First-principles data

GdCu6 (space group Pnma) by r²SCAN -> partial DOS of Gd 5d states at EF per eV and Gd atom 0.79, partial DOS of Gd 4f states at EF per eV and Gd atom 0.045, partial DOS of Cu 3d states at EF per eV and Cu atom 0.094
La2Ru2Ga2C (space group C2/m) by r²SCAN -> partial DOS of La 5d states at EF per eV and La atom 0.51, partial DOS of La 4f states at EF per eV and La atom 0.056, partial DOS of Ru 4d states at EF per eV and Ru atom 0.41, partial DOS of Ga 4s states at EF per eV and Ga atom 0.025, partial DOS of Ga 4p states at EF per eV and Ga atom 0.34, partial DOS of C 2p states at EF per eV and C atom 0.19
Pt9Ca2Sr (space group R-3m) by r²SCAN -> partial DOS of Sr 4d states at EF per eV and Sr atom 0.15, partial DOS of Ca 3d states at EF per eV and Ca atom 0.087, partial DOS of Pt 5d states at EF per eV and Pt atom 0.51
Pt4MnLa2Sb3 (space group P-4m2) by r²SCAN -> partial DOS of La 5d states at EF per eV and La atom 0.69, partial DOS of La 4f states at EF per eV and La atom 0.10, partial DOS of Mn 3d states at EF per eV and Mn atom 0.29, partial DOS of Pt 5d states at EF per eV and Pt atom 0.19, partial DOS of Sb 5s states at EF per eV and Sb atom 0.035, partial DOS of Sb 5p states at EF per eV and Sb atom 0.23
PtV2Si2 (space group P4/mbm) by r²SCAN -> partial DOS of V 3d states at EF per eV and V atom 0.31, partial DOS of Pt 5d states at EF per eV and Pt atom 0.026, partial DOS of Si 3p states at EF per eV and Si atom 0.022
Zn4Au3PtSr2 (space group P-4m2) by r²SCAN -> partial DOS of Sr 4d states at EF per eV and Sr atom 0.51, partial DOS of Pt 5d states at EF per eV and Pt atom 0.27, partial DOS of Au 5d states at EF per eV and Au atom 0.060, partial DOS of Zn 3d states at EF per eV and Zn atom 0.006
SnZn5Sr2 (space group Cmcm) by r²SCAN -> partial DOS of Sr 4d states at EF per eV and Sr atom 0.93, partial DOS of Zn 3d states at EF per eV and Zn atom 0.009, partial DOS of Sn 5s states at EF per eV and Sn atom 0.025, partial DOS of Sn 5p states at EF per eV and Sn atom 0.68
Mn2Pd3CuIn2 (space group R3m) by r²SCAN -> partial DOS of Mn 3d states at EF per eV and Mn atom 0.28, partial DOS of Pd 4d states at EF per eV and Pd atom 0.18, partial DOS of Cu 3d states at EF per eV and Cu atom 0.072, partial DOS of In 5s states at EF per eV and In atom 0.067, partial DOS of In 5p states at EF per eV and In atom 0.43
GaAuCa (space group Pnma) by r²SCAN -> partial DOS of Ca 3d states at EF per eV and Ca atom 0.33, partial DOS of Au 5d states at EF per eV and Au atom 0.076, partial DOS of Ga 4s states at EF per eV and Ga atom 0.045, partial DOS of Ga 4p states at EF per eV and Ga atom 0.62
Ni2MnMoP4 (space group Pmm2) by r²SCAN -> partial DOS of Mo 4d states at EF per eV and Mo atom 0.42, partial DOS of Mn 3d states at EF per eV and Mn atom 0.37, partial DOS of Ni 3d states at EF per eV and Ni atom 0.32, partial DOS of P 3p states at EF per eV and P atom 0.15
AuSe3 (space group Pnma) by r2SCAN+rVV10 -> partial DOS of Au 5d states at EF per eV and Au atom 0.31, partial DOS of Se 4p states at EF per eV and Se atom 0.42
HfNbIr2 (space group P4/mmm) by r²SCAN -> partial DOS of Hf 5d states at EF per eV and Hf atom 0.82, partial DOS of Nb 4d states at EF per eV and Nb atom 1.01, partial DOS of Ir 5d states at EF per eV and Ir atom 0.38
Pt3Co2Fe3 (space group Immm) by r²SCAN -> partial DOS of Fe 3d states at EF per eV and Fe atom 0.68, partial DOS of Co 3d states at EF per eV and Co atom 0.85, partial DOS of Pt 5d states at EF per eV and Pt atom 0.25
ZrUS3 (space group Pnma) by r²SCAN -> partial DOS of U 6d states at EF per eV and U atom 0.17, partial DOS of U 5f states at EF per eV and U atom 0.88, partial DOS of Zr 4d states at EF per eV and Zr atom 0.61, partial DOS of S 3p states at EF per eV and S atom 0.045
Ba2Zn2In (space group Cmmm) by r²SCAN -> partial DOS of Ba 5d states at EF per eV and Ba atom 0.69, partial DOS of Zn 3d states at EF per eV and Zn atom 0.005, partial DOS of In 5s states at EF per eV and In atom 0.036, partial DOS of In 5p states at EF per eV and In atom 0.83
Fe4MnTi5 (space group P4/mmm) by r²SCAN -> partial DOS of Ti 3d states at EF per eV and Ti atom 0.18, partial DOS of Mn 3d states at EF per eV and Mn atom 0.91, partial DOS of Fe 3d states at EF per eV and Fe atom 0.19
filled skutterudite Fe4EuP12 by r²SCAN -> partial DOS of Eu 5d states at EF per eV and Eu atom 0.054, partial DOS of Eu 4f states at EF per eV and Eu atom 0.46, partial DOS of Fe 3d states at EF per eV and Fe atom 0.56, partial DOS of P 3p states at EF per eV and P atom 0.072
Cr3Sn2Se6 (space group C2/m) by r²SCAN -> partial DOS of Cr 3d states at EF per eV and Cr atom 0.59, partial DOS of Sn 5s states at EF per eV and Sn atom 0.034, partial DOS of Sn 5p states at EF per eV and Sn atom 0.30, partial DOS of Se 4p states at EF per eV and Se atom 0.12
Hf2GeAs (space group P4/mmm) by r²SCAN -> partial DOS of Hf 5d states at EF per eV and Hf atom 0.53, partial DOS of Ge 4s states at EF per eV and Ge atom 0.007, partial DOS of Ge 4p states at EF per eV and Ge atom 0.16, partial DOS of As 4s states at EF per eV and As atom 0.009, partial DOS of As 4p states at EF per eV and As atom 0.099
HfFe2Si (space group Cmcm) by r²SCAN -> partial DOS of Fe 3d states at EF per eV and Fe atom 0.63, partial DOS of Hf 5d states at EF per eV and Hf atom 0.40, partial DOS of Si 3p states at EF per eV and Si atom 0.10
Ir2NiY4 (space group R-3m) by r²SCAN -> partial DOS of Y 4d states at EF per eV and Y atom 0.45, partial DOS of Ni 3d states at EF per eV and Ni atom 0.22, partial DOS of Ir 5d states at EF per eV and Ir atom 0.16
Rh2MoTi3 (space group P4/mmm) by r²SCAN -> partial DOS of Ti 3d states at EF per eV and Ti atom 0.58, partial DOS of Mo 4d states at EF per eV and Mo atom 0.78, partial DOS of Rh 4d states at EF per eV and Rh atom 0.38
SnPd3O6 (space group Cmmm) by r²SCAN -> partial DOS of Pd 4d states at EF per eV and Pd atom 0.58, partial DOS of Sn 5s states at EF per eV and Sn atom 0.004, partial DOS of Sn 5p states at EF per eV and Sn atom 0.067, partial DOS of O 2p states at EF per eV and O atom 0.24
AgCe2S4 (space group Fdd2) by r²SCAN -> partial DOS of Ag 4d states at EF per eV and Ag atom 0.040, partial DOS of Ce 5d states at EF per eV and Ce atom 0.033, partial DOS of Ce 4f states at EF per eV and Ce atom 3.53, partial DOS of S 3p states at EF per eV and S atom 0.057
AlCoFeSi (space group F-43m) by r²SCAN -> partial DOS of Fe 3d states at EF per eV and Fe atom 0.38, partial DOS of Co 3d states at EF per eV and Co atom 0.27, partial DOS of Al 3p states at EF per eV and Al atom 0.054, partial DOS of Si 3p states at EF per eV and Si atom 0.064
RhNiAs (space group Pnma) by r²SCAN -> partial DOS of Ni 3d states at EF per eV and Ni atom 0.23, partial DOS of Rh 4d states at EF per eV and Rh atom 0.32, partial DOS of As 4s states at EF per eV and As atom 0.030, partial DOS of As 4p states at EF per eV and As atom 0.17
Al2Ga2MgBa (space group P-3m1) by r²SCAN -> partial DOS of Ba 5d states at EF per eV and Ba atom 0.69, partial DOS of Ga 4s states at EF per eV and Ga atom 0.071, partial DOS of Ga 4p states at EF per eV and Ga atom 0.52, partial DOS of Al 3p states at EF per eV and Al atom 0.29
Ir2Ta2Sr (space group I4/mmm) by r²SCAN -> partial DOS of Sr 4d states at EF per eV and Sr atom 0.52, partial DOS of Ta 5d states at EF per eV and Ta atom 0.66, partial DOS of Ir 5d states at EF per eV and Ir atom 0.21
V2LiO4 (space group R-3m) by r2SCAN+U -> partial DOS of V 3d states at EF per eV and V atom 0.19, partial DOS of O 2p states at EF per eV and O atom 0.026
PdRh5Y6 (space group Cmmm) by r²SCAN -> partial DOS of Y 4d states at EF per eV and Y atom 0.37, partial DOS of Rh 4d states at EF per eV and Rh atom 0.47, partial DOS of Pd 4d states at EF per eV and Pd atom 0.18
Pt3LaB (space group Imma) by r²SCAN -> partial DOS of La 5d states at EF per eV and La atom 0.69, partial DOS of La 4f states at EF per eV and La atom 0.070, partial DOS of Pt 5d states at EF per eV and Pt atom 0.31, partial DOS of B 2p states at EF per eV and B atom 0.56
Ni4MnLa (space group Cmmm) by r²SCAN -> partial DOS of La 5d states at EF per eV and La atom 0.50, partial DOS of La 4f states at EF per eV and La atom 0.053, partial DOS of Mn 3d states at EF per eV and Mn atom 0.39, partial DOS of Ni 3d states at EF per eV and Ni atom 0.49